Calculated properties

r2SCAN predicts that rhombohedral Mg4Ag2In (R-3m) has a formation energy of -0.11 eV per atom. r²SCAN+U predicts that monoclinic La2NiPdO6 (P2_1/c) has a Neel temperature of 50 K, a mean field temperature of 77 K, a Curie Weiss temperature of -79 K, a magnon bandwidth of 20 meV and a fastest magnon speed of 14 km/s. r2SCAN gives tetragonal Sr2Au4ZnIn3 (P-4m2) a states at the Fermi level of 0.48 per eV per atom. r2SCAN gives the (001) tetragonal Fe4Pt surface (I4/m) a work function of 4.15 eV. r2SCAN predicts that orthorhombic CaYPt2 (Pmn2_1) has a shear modulus of 33.8 GPa, a Young's modulus of 89.7 GPa, a Poisson ratio of 0.33, a density of 9.56 g/cm³, a hydrostatic bulk modulus of 84.0 GPa and a universal anisotropy index of 0.53. DD-RSH-CAM predicts that a lanthanum antisite on the barium site in rhombohedral Ba2LaSbO6 (R-3) has a transition level above valence band (+1/-1) of 5.46 eV and a transition level below conduction band (+1/-1) of 1.78 eV. r2SCAN predicts that monoclinic Sc6Sb2As3Te (C2/m) has a mean Bader basin volume (Sc) of 11.7 Å³, a mean Bader basin volume (Sb) of 36.8 Å³, a mean Bader basin volume (As) of 31.5 Å³ and a mean Bader basin volume (Te) of 36.3 Å³. r²SCAN with HSE06's shift predicts that amorphous As34In6Se60 (remark: a learned potential made the glass) has a refractive index at 1550 nm of 2.856.